With r2SCAN, we obtain for Ni₈Ir₂Zn intermetallic (C2/m) a plasma frequency of 3.47 eV, a rms Fermi velocity of 2.31 ×10⁵ m/s, a resistivity times mean free path of 12.1 ×10⁻¹⁶ Ω m², a lowest plasma frequency of 3.05 eV, a highest plasma frequency of 3.71 eV and a resistivity times mean free path along best axis of 10.1 ×10⁻¹⁶ Ω m².

Calculations on Ta₃VCr₇Al intermetallic (P3m1) with r2SCAN yield a plasma frequency of 3.12 eV, a rms Fermi velocity of 2.73 ×10⁵ m/s, a resistivity times mean free path of 15.2 ×10⁻¹⁶ Ω m², a lowest plasma frequency of 2.99 eV, a highest plasma frequency of 3.38 eV and a resistivity times mean free path along best axis of 11.5 ×10⁻¹⁶ Ω m².

With r2SCAN, we obtain for Sc5RuAl2 (Pbam) a plasma frequency of 2.33 eV, a rms Fermi velocity of 2.49 ×10⁵ m/s, a resistivity times mean free path of 24.2 ×10⁻¹⁶ Ω m², a lowest plasma frequency of 1.96 eV, a highest plasma frequency of 2.54 eV and a resistivity times mean free path along best axis of 19.9 ×10⁻¹⁶ Ω m².

Calculations on Ba2Pt4ZnAs3 (P-4m2) with r2SCAN yield a plasma frequency of 3.96 eV, a rms Fermi velocity of 5.16 ×10⁵ m/s, a resistivity times mean free path of 17.3 ×10⁻¹⁶ Ω m², a lowest plasma frequency of 3.14 eV, a highest plasma frequency of 4.31 eV and a resistivity times mean free path along best axis of 14.2 ×10⁻¹⁶ Ω m².

With r2SCAN, we obtain for Sc5As2Se (Pnma) a plasma frequency of 1.78 eV, a rms Fermi velocity of 1.96 ×10⁵ m/s, a resistivity times mean free path of 31.6 ×10⁻¹⁶ Ω m², a lowest plasma frequency of 1.36 eV, a highest plasma frequency of 2.31 eV and a resistivity times mean free path along best axis of 20.3 ×10⁻¹⁶ Ω m².

Calculations on ordered YMg₀.₅Zn₀.₅ (P4/mmm) with r2SCAN yield a plasma frequency of 3.01 eV, a rms Fermi velocity of 2.89 ×10⁵ m/s, a resistivity times mean free path of 17.6 ×10⁻¹⁶ Ω m², a lowest plasma frequency of 2.75 eV, a highest plasma frequency of 3.47 eV and a resistivity times mean free path along best axis of 13.5 ×10⁻¹⁶ Ω m².

Calculations on Y₅Pb₃ intermetallic (P6₃/mcm) with r2SCAN yield a plasma frequency of 1.57 eV, a rms Fermi velocity of 2.36 ×10⁵ m/s, a resistivity times mean free path of 50.7 ×10⁻¹⁶ Ω m², a lowest plasma frequency of 1.45 eV, a highest plasma frequency of 1.79 eV and a resistivity times mean free path along best axis of 37.6 ×10⁻¹⁶ Ω m².

Calculations on Sr₂MgAg intermetallic (P4/mmm) with r2SCAN yield a plasma frequency of 4.67 eV, a rms Fermi velocity of 5.72 ×10⁵ m/s, a resistivity times mean free path of 14.8 ×10⁻¹⁶ Ω m², a lowest plasma frequency of 4.53 eV, a highest plasma frequency of 4.74 eV and a resistivity times mean free path along best axis of 14.2 ×10⁻¹⁶ Ω m².

Calculations on RbAgI3 (Cmc21) with r²SCAN+rVV10 yield a plasma frequency of 2.94 eV, a rms Fermi velocity of 11.5 ×10⁵ m/s, a resistivity times mean free path of 65.2 ×10⁻¹⁶ Ω m², a lowest plasma frequency of 0.10 eV, a highest plasma frequency of 5.09 eV and a resistivity times mean free path along best axis of 21.8 ×10⁻¹⁶ Ω m².

With r2SCAN, we obtain for ScRuGa₂ intermetallic (P2₁/m) a plasma frequency of 3.54 eV, a rms Fermi velocity of 4.39 ×10⁵ m/s, a resistivity times mean free path of 18.2 ×10⁻¹⁶ Ω m², a lowest plasma frequency of 3.19 eV, a highest plasma frequency of 4.05 eV and a resistivity times mean free path along best axis of 13.1 ×10⁻¹⁶ Ω m².

With r2SCAN, we obtain for Ba₂Ag₅Zn₅ intermetallic (Pmmm) a plasma frequency of 5.10 eV, a rms Fermi velocity of 6.95 ×10⁵ m/s, a resistivity times mean free path of 14.6 ×10⁻¹⁶ Ω m², a lowest plasma frequency of 3.91 eV, a highest plasma frequency of 6.38 eV and a resistivity times mean free path along best axis of 10.3 ×10⁻¹⁶ Ω m².

With r2SCAN, we obtain for FeCuZn₆ intermetallic (P4/mmm) a plasma frequency of 4.87 eV, a rms Fermi velocity of 6.17 ×10⁵ m/s, a resistivity times mean free path of 14.5 ×10⁻¹⁶ Ω m², a lowest plasma frequency of 2.94 eV, a highest plasma frequency of 5.59 eV and a resistivity times mean free path along best axis of 11.6 ×10⁻¹⁶ Ω m².

With r2SCAN, we obtain for iron aluminum germanide (Fe₆AlGe) (P4/mmm) a plasma frequency of 5.64 eV, a rms Fermi velocity of 5.34 ×10⁵ m/s, a resistivity times mean free path of 10.0 ×10⁻¹⁶ Ω m², a lowest plasma frequency of 5.41 eV, a highest plasma frequency of 5.75 eV and a resistivity times mean free path along best axis of 9.11 ×10⁻¹⁶ Ω m².

With r2SCAN, we obtain for NaRh₂(P₂O₇)₂ (P-1) a plasma frequency of 0.73 eV, a rms Fermi velocity of 0.87 ×10⁵ m/s, a resistivity times mean free path of 88.3 ×10⁻¹⁶ Ω m², a lowest plasma frequency of 0.46 eV, a highest plasma frequency of 0.95 eV and a resistivity times mean free path along best axis of 57.0 ×10⁻¹⁶ Ω m².

Calculations on Y₃Ni₂Sn₇ intermetallic (Cmmm) with r2SCAN yield a plasma frequency of 3.48 eV, a rms Fermi velocity of 6.17 ×10⁵ m/s, a resistivity times mean free path of 26.6 ×10⁻¹⁶ Ω m², a lowest plasma frequency of 2.72 eV, a highest plasma frequency of 4.09 eV and a resistivity times mean free path along best axis of 19.6 ×10⁻¹⁶ Ω m².

Calculations on Sc₇SiS₅ (Cmcm) with r2SCAN yield a plasma frequency of 2.33 eV, a rms Fermi velocity of 2.53 ×10⁵ m/s, a resistivity times mean free path of 25.1 ×10⁻¹⁶ Ω m², a lowest plasma frequency of 1.91 eV, a highest plasma frequency of 2.57 eV and a resistivity times mean free path along best axis of 21.1 ×10⁻¹⁶ Ω m².

Calculations on La3Ir2Pd2Sn4 (Immm) with r2SCAN yield a plasma frequency of 2.72 eV, a rms Fermi velocity of 3.53 ×10⁵ m/s, a resistivity times mean free path of 25.4 ×10⁻¹⁶ Ω m², a lowest plasma frequency of 2.29 eV, a highest plasma frequency of 3.28 eV and a resistivity times mean free path along best axis of 17.2 ×10⁻¹⁶ Ω m².

With r2SCAN, we obtain for lanthanum nickel zirconium nitride (LaNiZr₂N₄) (Cmcm) a plasma frequency of 2.03 eV, a rms Fermi velocity of 2.82 ×10⁵ m/s, a resistivity times mean free path of 36.5 ×10⁻¹⁶ Ω m², a lowest plasma frequency of 1.20 eV, a highest plasma frequency of 2.35 eV and a resistivity times mean free path along best axis of 27.2 ×10⁻¹⁶ Ω m².

Calculations on Sc₃MgCo₈ intermetallic (R3m) with r2SCAN yield a plasma frequency of 3.21 eV, a rms Fermi velocity of 2.23 ×10⁵ m/s, a resistivity times mean free path of 13.7 ×10⁻¹⁶ Ω m², a lowest plasma frequency of 2.79 eV, a highest plasma frequency of 3.41 eV and a resistivity times mean free path along best axis of 12.3 ×10⁻¹⁶ Ω m².

Calculations on Cu4Au3Ga2 (C2/m) with r2SCAN yield a plasma frequency of 7.03 eV, a rms Fermi velocity of 10.2 ×10⁵ m/s, a resistivity times mean free path of 10.5 ×10⁻¹⁶ Ω m², a lowest plasma frequency of 6.65 eV, a highest plasma frequency of 7.61 eV and a resistivity times mean free path along best axis of 8.97 ×10⁻¹⁶ Ω m².

Calculations on La₅P₄F (I4) with r²SCAN+rVV10 yield a plasma frequency of 3.34 eV, a rms Fermi velocity of 5.82 ×10⁵ m/s, a resistivity times mean free path of 25.9 ×10⁻¹⁶ Ω m², a lowest plasma frequency of 3.12 eV, a highest plasma frequency of 3.75 eV and a resistivity times mean free path along best axis of 21.0 ×10⁻¹⁶ Ω m².

With r2SCAN, we obtain for zirconium nickel silicide (ZrNi₁₅Si₄) (P4/mmm) a plasma frequency of 1.83 eV, a rms Fermi velocity of 1.62 ×10⁵ m/s, a resistivity times mean free path of 28.0 ×10⁻¹⁶ Ω m², a lowest plasma frequency of 1.22 eV, a highest plasma frequency of 2.06 eV and a resistivity times mean free path along best axis of 23.0 ×10⁻¹⁶ Ω m².

With r2SCAN, we obtain for Sc₂MgIr₃ intermetallic (Cmmm) a plasma frequency of 6.38 eV, a rms Fermi velocity of 9.19 ×10⁵ m/s, a resistivity times mean free path of 11.5 ×10⁻¹⁶ Ω m², a lowest plasma frequency of 6.27 eV, a highest plasma frequency of 6.49 eV and a resistivity times mean free path along best axis of 10.9 ×10⁻¹⁶ Ω m².

Calculations on La₂Ir₃CuSn₄ intermetallic (P-4m2) with r2SCAN yield a plasma frequency of 3.82 eV, a rms Fermi velocity of 4.64 ×10⁵ m/s, a resistivity times mean free path of 16.7 ×10⁻¹⁶ Ω m², a lowest plasma frequency of 2.04 eV, a highest plasma frequency of 4.45 eV and a resistivity times mean free path along best axis of 12.3 ×10⁻¹⁶ Ω m².

With r2SCAN, we obtain for Ta₄ZnGa intermetallic (P4/mcc) a plasma frequency of 3.70 eV, a rms Fermi velocity of 3.86 ×10⁵ m/s, a resistivity times mean free path of 14.7 ×10⁻¹⁶ Ω m², a lowest plasma frequency of 3.06 eV, a highest plasma frequency of 4.73 eV and a resistivity times mean free path along best axis of 8.87 ×10⁻¹⁶ Ω m².

Calculations on RuPtP (Pnma) with r2SCAN yield a plasma frequency of 4.82 eV, a rms Fermi velocity of 6.49 ×10⁵ m/s, a resistivity times mean free path of 14.3 ×10⁻¹⁶ Ω m², a lowest plasma frequency of 4.42 eV, a highest plasma frequency of 5.04 eV and a resistivity times mean free path along best axis of 12.7 ×10⁻¹⁶ Ω m².

Calculations on VRu₂Pt intermetallic (P4/mmm) with r2SCAN yield a plasma frequency of 5.81 eV, a rms Fermi velocity of 4.77 ×10⁵ m/s, a resistivity times mean free path of 7.61 ×10⁻¹⁶ Ω m², a lowest plasma frequency of 5.22 eV, a highest plasma frequency of 6.09 eV and a resistivity times mean free path along best axis of 7.04 ×10⁻¹⁶ Ω m².

With r2SCAN, we obtain for Cu₃SbSe₄ (Pmn2₁) a plasma frequency of 1.00 eV, a rms Fermi velocity of 1.87 ×10⁵ m/s, a resistivity times mean free path of 98.0 ×10⁻¹⁶ Ω m², a lowest plasma frequency of 0.82 eV, a highest plasma frequency of 1.18 eV and a resistivity times mean free path along best axis of 73.7 ×10⁻¹⁶ Ω m².

With r2SCAN, we obtain for Co₂PdSn₄ intermetallic (R-3m) a plasma frequency of 4.20 eV, a rms Fermi velocity of 4.84 ×10⁵ m/s, a resistivity times mean free path of 14.3 ×10⁻¹⁶ Ω m², a lowest plasma frequency of 2.85 eV, a highest plasma frequency of 4.74 eV and a resistivity times mean free path along best axis of 11.4 ×10⁻¹⁶ Ω m².

With r2SCAN, we obtain for Mg₃Co₂Ga intermetallic (Fd-3m) a plasma frequency of 1.76 eV, a rms Fermi velocity of 2.16 ×10⁵ m/s, a resistivity times mean free path of 40.8 ×10⁻¹⁶ Ω m² and a spin polarisation of current of 68 %.

Calculations on scandium sulfide (Sc₃S) (Cmcm) with r2SCAN yield a plasma frequency of 2.24 eV, a rms Fermi velocity of 2.31 ×10⁵ m/s, a resistivity times mean free path of 24.1 ×10⁻¹⁶ Ω m², a lowest plasma frequency of 0.78 eV, a highest plasma frequency of 2.93 eV and a resistivity times mean free path along best axis of 15.0 ×10⁻¹⁶ Ω m².

Calculations on Sr₂Mg₅Zn₄ intermetallic (C2/m) with r2SCAN yield a plasma frequency of 4.27 eV, a rms Fermi velocity of 5.68 ×10⁵ m/s, a resistivity times mean free path of 16.5 ×10⁻¹⁶ Ω m², a lowest plasma frequency of 3.92 eV, a highest plasma frequency of 4.87 eV and a resistivity times mean free path along best axis of 12.9 ×10⁻¹⁶ Ω m².